Computed values

GGA-PBEsol predicts that Ir2RhNi (I-4m2) has a softest optical mode frequency at q = 0 (negative if unstable) of 146.4 cm-1.
DSH+SOC predicts that C4H7I2NS2 (Cc) (+1.6% uniaxial strain along [010]) has a calculated direct gap Eg,dir of 4.116 eV.
r2SCAN+rVV10 gives CsUTaS6 (P312) an EFG Vzz (Cs) of -6.88 ×10²¹ V/m², a Cs-site field-gradient asymmetry parameter of 0.00, a Cs NQCC (absolute value) of 0.571 MHz, a highest nuclear quadrupole resonance frequency of cesium of 0.122 MHz, an EFG Vzz (U) of -3.36 ×10²¹ V/m² and a U-site field-gradient asymmetry parameter of 0.00.
GGA-PBEsol predicts that InNb3N4 (Pm-3m) (wavelength: 800, thickness: 10) has a smallest principal value of ħω_p of 7.34 eV, a middle principal plasma frequency normalised by the highest of 1, a 800 nm reflectivity of 92 %, a Q_LSP (−ε′/ε″) at 800 nm of 3.96, a CIELAB lightness of 89 and an a* (CIE 1976 L*a*b*) of 0.00.
r²SCAN predicts that the (0 1 1) face of Ba6Bi2Te3O18 (Immm) (outermost layer Ba, subsurface O and 2 O, from the bulk band edges) has a CBM depth below vacuum of 1.35 eV.
r2SCAN+rVV10 gives monolayer MoSSe (S side down) on Nb2CS2 an unrelaxed work of separation W_sep of 0.364 J m⁻², an equilibrium interlayer distance deq of 3.083 Å, a work function Φ of the contact of 5.783 eV and a vacuum level shift on adding the 2D layer of -0.933 eV.
r2SCAN with HSE06 band edges gives a Ta monovacancy in TaVO5 (P21/c) (4e site at (0.44, 0.75, 0.8), most favorable growth conditions for the defect) (remark: further charges may be stable) a formation energy at the VBM for charge state +3 of 3.22 eV, a formation energy at the VBM for charge state +2 of 4.97 eV, a formation energy at the VBM for charge state 0 of 7.81 eV, a formation energy at the VBM for charge state -1 of 9.14 eV, a formation energy at the VBM for charge state -2 of 11.96 eV and a formation energy at the VBM for charge state -3 of 14.34 eV.
r²SCAN predicts that Zr2NbMo3 (R-3m) has a bulk modulus B0 of 182 GPa.
r²SCAN gives Y5Cu4Ag (P4/mmm) a lightness (L*) of 69, a CIELAB a* (+ red, − green) of 4, a b* coordinate in CIELAB colour space of 6 and a CIE 1976 a,b chroma of 7.
r²SCAN predicts that the (1 0 0) face of GeIrO4 (Cmmm) has an E_vac − EF of 6.11 eV.
r2SCAN+rVV10 predicts that Y6Ge2SiSe3 (C2/m) has an average Y Bader charge of 1.75 e, an average Ge Bader charge of -2.03 e, an average Si Bader charge of -2.06 e and an average Se Bader charge of -1.47 e.
r2SCAN+rVV10 gives AuBrF6 (P21) a me* of 11.00 m₀.
r²SCAN predicts that NaOsTeO6 (P312) has a magnetization M of 0.00 Bohr magnetons per atom.
r2SCAN+rVV10 gives BaPdAs (P-6m2) a DOS at the Fermi level of 0.49 per eV per atom.
r²SCAN gives YScPt6 (P4/mmm) a stiffness coefficient c11 of 285 GPa, a stiffness coefficient c12 of 158 GPa, a stiffness coefficient c13 of 156 GPa, a stiffness coefficient c33 of 287 GPa, a stiffness coefficient c44 of 99.2 GPa and a stiffness coefficient c66 of 99.6 GPa.
r2SCAN+rVV10 predicts that HgInSI (P3m1) has a conduction-band effective mass parallel to the ab plane of 0.18 m₀ and a c-axis electron effective mass of 0.16 m₀.